Computed values

[r2SCAN meta-GGA] HgCu2SiSe2S2 [C2], at a temperature of 300 K: phonon frequency below which 50% of the heat is carried = 24 cm⁻¹, phonon frequency below which 90% of the heat is carried = 70 cm⁻¹
[r2SCAN+U] SnCrO4 [P21/c], at a temperature of 300 K: phonon frequency below which 50% of the heat is carried = 85 cm⁻¹, phonon frequency below which 90% of the heat is carried = 230 cm⁻¹
[r2SCAN+rVV10] HIO3 [P212121], at 300 K: phonon frequency below which 50% of the heat is carried = 48 cm⁻¹
[r2SCAN meta-GGA] dolomite-type SrMgC2O6, at a temperature of 300 K: phonon frequency below which 50% of the heat is carried = 62 cm⁻¹, phonon frequency below which 90% of the heat is carried = 227 cm⁻¹
[r2SCAN meta-GGA] Al3O3N [Pnma], at a temperature of 300 K: phonon frequency below which 50% of the heat is carried = 134 cm⁻¹, phonon frequency below which 90% of the heat is carried = 310 cm⁻¹
[r2SCAN+U] NiZnGeO4 [P4122], at a temperature of 300 K: phonon frequency below which 50% of the heat is carried = 67 cm⁻¹, phonon frequency below which 90% of the heat is carried = 125 cm⁻¹
[r2SCAN meta-GGA] Hg2SrO2Cl2 [P21/c], at a temperature of 600 K: phonon frequency below which 50% of the heat is carried = 26 cm⁻¹, phonon frequency below which 90% of the heat is carried = 90 cm⁻¹
[r2SCAN meta-GGA] TiZnTeO6 [P-31c], at a temperature of 600 K: phonon frequency below which 50% of the heat is carried = 76 cm⁻¹, phonon frequency below which 90% of the heat is carried = 366 cm⁻¹